Formula, Symmetry, System, Method, Remark, Result
MoOI2, C2/m, -, r²SCAN+U+rVV10, -, electric field gradient (EFG) V_zz at molybdenum nuclei -25.4 ×10²¹ V/m²; (V_xx − V_yy)/V_zz at the Mo site 0.07; Mo NQCC (absolute value) 13.5 MHz; position of the highest-frequency peak in the molybdenum NQR spectrum 4.06 MHz; electric field gradient (EFG) V_zz at oxygen nuclei 1.22 ×10²¹ V/m²; (V_xx − V_yy)/V_zz at the O site 0.46
Rb2IF, P4/nmm, -, r²SCAN+rVV10, -, distance to the convex hull 0.0 meV/atom; atomisation energy per atom 3.32 eV/atom; crystal density 3.80 g/cm³; formation energy with SOC -2.308 eV/atom
Gd₄GaSbS₉, Aea2, -, "HSE06, corrected for spin-orbit coupling", -, enthalpy of formation -1.71 eV/atom
Pt₂PdNi₉, P4/mmm, "neutral point defect V_Ni (site 4 of 4), 48-atom cell", GGA-PBEsol, -, average DOS within approximately ±0.4 eV of the Fermi level 1.498 states/eV per atom; spin polarization around the Fermi energy -53.82 %; M_tot per cell 28.08 Bohr magnetons; largest local magnetic moment (spin contribution) 0.773 Bohr magnetons
SrLaCeN₃, P3m1, -, r²SCAN, -, magnetic moment 0.00 μB per atom
C₈H₁₂O₂, P2₁/c, -, r²SCAN+rVV10, -, mean net atomic charge of C from Bader analysis 0.23 e; mean net atomic charge of H from Bader analysis 0.03 e; mean net atomic charge of O from Bader analysis -1.08 e
YCoSn₂, Cmcm, -, r²SCAN, -, magnetic moment 0.00 μB per atom
NiCu4, -, "(110) film, about 8 Å thick ({210} on the underlying cubic axes)", r²SCAN, -, average DOS within approximately ±0.2 eV of the Fermi level 0.469 states/eV per atom
Pd₃Au₈ (001) surface, C2/m, 9.9 Å film, GGA-PBEsol, -, surface energy γ 1.66 J/m^2
CdIn₄As₄S, R3m, at 600 K, r²SCAN+rVV10, -, phononic part of the thermal conductivity 5.6 W/(m·K); lattice contribution to thermal conductivity in the isotopically pure limit 5.6 W/(m·K); phonon thermal conductivity for a grain size of 100 nm 3.0 W/(m·K); phonon thermal diffusivity 3.8 mm²/s; isochoric heat capacity per unit volume 1.48 MJ/(m³ K); anharmonic phonon linewidth as a percentage of phonon frequency (weighted by heat capacity) 2.7
ZnBe₃Se₄ (102) surface, I-42m, -, r²SCAN+rVV10, -, valence band maximum below the vacuum level 6.18 eV
Ag4Zn, I4/m, -, r²SCAN, -, ε_2^inter(3 eV) 3.8; ε_2^inter(5 eV) 3.8
Nb₂NiCu, P4/mmm, -, r²SCAN, "metallic, and in good metals electrons carry most of the heat", K/μ 3.86; longitudinal wave velocity 5.35 km/s; speed of sound (transverse waves) 2.35 km/s; Debye-averaged speed of sound 2.65 km/s; Debye characteristic temperature 324 K; minimal lattice thermal conductivity (k_min) 0.94 W/(m·K)
Ti₈RhCu₃, P4/mmm, -, r²SCAN, -, electric field gradient (EFG) V_zz at rhodium nuclei 2.39 ×10²¹ V/m²; (V_xx − V_yy)/V_zz at the Rh site 0.00
Ca2BiTaO6, R-3, -, r²SCAN, -, enthalpy of formation -2.75 eV/atom
LaLu5IrSe2, Amm2, on the lattice of LaLu5IrTe2, MS-PBEl, -, theoretical E_g 0.00 eV
RbCrSe₂, R3m, at 300 K, r²SCAN, -, Λ_median of heat-carrying phonons 17 nm; κ-weighted median phonon speed 2.0 km/s; median relaxation time τ of the heat carriers 8.3 ps
Mg₂Pt₃O₈, P6₃mc, temperature: 300, r²SCAN, -, "lattice thermal conductivity along the most conductive direction at 300 K (BTE, r2SCAN) 23.10 W/(m·K); κ_L (avg., isotopically pure, 300 K, r2SCAN-BTE) 18.14 W/(m·K); fractional four-phonon contribution to the inverse lifetime of heat-carrying phonons at 300 K from Boltzmann transport theory at the r2SCAN level 2.9 %; r2SCAN BTE mean free path Λ_50 at 50% thermal conductivity accumulation at 300 K 92.8 nm; lattice thermal conductivity along the a axis at 300 K from the Boltzmann transport equation with r2SCAN 23.10 W/(m·K); lattice thermal cond. κ_latt ∥ b (T = 300 K, r2SCAN, Boltzmann eq.) 23.10 W/(m·K)"
In0.5625Al0.4375As/In0.875Al0.125As0.4375P0.5625 on AlAs0.4375Sb0.5625(110), -, -, HSE06+SOC, -, ΔE_c (In₀.₈₇₅Al₀.₁₂₅As₀.₄₃₇₅P₀.₅₆₂₅ relative to In₀.₅₆₂₅Al₀.₄₃₇₅As) -0.148 eV; ΔE_v (In₀.₅₆₂₅Al₀.₄₃₇₅As relative to In₀.₈₇₅Al₀.₁₂₅As₀.₄₃₇₅P₀.₅₆₂₅) 0.070 eV; theoretical energy gap of In₀.₅₆₂₅Al₀.₄₃₇₅As 1.178 eV; theoretical energy gap of In₀.₈₇₅Al₀.₁₂₅As₀.₄₃₇₅P₀.₅₆₂₅ 1.100 eV
Cs₄PbCl₆, R-3c, hole transport, r²SCAN+SOC, "The holes are so heavy that they may hop rather than move in bands, which the calculation assumes", peak thermoelectric power factor per relaxation time at 300 K 5.6 ×10¹⁰ W/(m K² s); peak thermoelectric power factor per relaxation time at 600 K 4.8 ×10¹⁰ W/(m K² s); peak thermoelectric power factor per relaxation time at 900 K 3.8 ×10¹⁰ W/(m K² s)
Ag₂CdGeO₄, I-4, -, r²SCAN, "has imaginary modes; may be too low, without LO-TO splitting", frequency of the highest phonon mode 732 cm^-1
ZnIn₂Ga₈, P4/mmm, -, r²SCAN, -, 4s orbital population per Ga atom (occupied states) 1.2; occupied Ga 4s band centre relative to E_F -5.69 eV; 4p orbital population per Ga atom (occupied states) 2.0; occupied Ga 4p band centre relative to E_F -3.88 eV
a-Al₂O₃/InP(001), -, -, r²SCAN with hybrid band edges, a learned potential made the glass; this method failed its lab check, hole injection barrier 3.20 eV; internal photoemission barrier 3.92 eV
ordered Cs₀.₅Na₀.₅HgI₃, R-3, -, r²SCAN+rVV10, -, average volume per atom 49.3 Å³/atom
amorphous Ge₀.₂Sb₀.₁₃Te₀.₆₇, -, -, r²SCAN+rVV10, a learned potential made the glass; its conductivities tend to be high, glass-limit thermal conductivity at 300 K from Cahill's formula 0.25 W/(m·K); high-temperature amorphous limit of thermal conductivity (Cahill–Pohl) 0.26 W/(m·K); v_L 2.33 km/s; shear wave velocity 1.26 km/s
K₂CaYbSb₂, P-4m2, -, r²SCAN+rVV10, -, d_NN(Ca–Sb) 3.13 Å; d_NN(Yb–Sb) 3.13 Å; d_NN(K–Sb) 3.53 Å
LaAg₂BiS₄, P2/m, -, r²SCAN, -, single-crystal elastic constant C46 -10.5 GPa
Ru₂Ir₃, P2₁/m, -, r²SCAN, -, reflectivity (450 nm) 72 %; reflectivity (550 nm) 67 %; reflectivity (633 nm) 63 %; reflectivity (650 nm) 64 %
amorphous Ta50Ba30Al20 oxide, -, -, r²SCAN+rVV10, a learned potential made the glass, harmonic vibrational heat capacity per unit mass at 100 K 0.150 kJ/(kg K); harmonic vibrational heat capacity per unit mass at 150 K 0.209 kJ/(kg K); harmonic vibrational heat capacity per unit mass at 200 K 0.256 kJ/(kg K); harmonic vibrational heat capacity per unit mass at 250 K 0.292 kJ/(kg K); harmonic vibrational heat capacity per unit mass at 300 K 0.319 kJ/(kg K); harmonic vibrational heat capacity per unit mass at 400 K 0.355 kJ/(kg K)
AgSiF₅, C2/c, -, r²SCAN, -, enthalpy of formation -2.75 eV/atom
Y2Mg3Co2, Cmmm, -, r²SCAN, -, shear modulus G 28.9 GPa; E 72.9 GPa; ν 0.26; crystal density 3.93 g/cm³; bulk modulus (K) 51.3 GPa; universal anisotropy factor A_U 0.28
cuprous aluminum chloride, Pna2₁, -, r²SCAN+rVV10, -, mean net atomic charge of Cu from Bader analysis 0.66 e; mean net atomic charge of Al from Bader analysis 2.45 e; mean net atomic charge of Cl from Bader analysis -0.78 e